1. Zr<sub>2</sub>TiO<sub>6</sub> (space group P4<sub>2</sub>/mnm): r2SCAN+rVV10 conventional cell volume (Z = 2) 214.7 Å³
2. Ga4B3As7 (space group R3): r2SCAN meta-GGA conventional cell volume (hexagonal axes, 42 atoms) 774.9 Å³
3. SiGe (space group P-6m2): DFT (PBE) conventional cell volume 88.28 Å³, number of atoms in the cell 4
4. Ca<sub>2</sub>LaTaO<sub>6</sub> (space group R-3): r2SCAN+D3(BJ)-ATM conventional cell volume (hexagonal axes, Z = 3) 430.5 Å³
5. HfZr2TiS8 (space group I-42m): DFT (PBEsol) conventional cell volume 474.3 Å³, number of formula units Z 2
6. Cd<sub>4</sub>SnS<sub>4</sub>Te (space group R3m): MACE-MPA-0 (machine-learned potential) conventional cell volume (hexagonal axes, 30 atoms) 691.6 Å³, volume per atom 23.05 Å³
7. CdHgZnSe<sub>3</sub> (space group Imm2): Stillinger-Weber (force field) conventional cell volume 313.0 Å³, number of formula units Z 2
8. potassium monophosphide (space group P2<sub>1</sub>2<sub>1</sub>2<sub>1</sub>): r2SCAN meta-GGA conventional cell volume (Z = 8) 446.6 Å³